Simulation summary

PET-OMAD-S (machine-learned potential) gives Cd$_5$MgS$_2$Te$_4$ (#156) a softest optical mode frequency at q = 0 (negative if unstable) of 19.11 cm-1.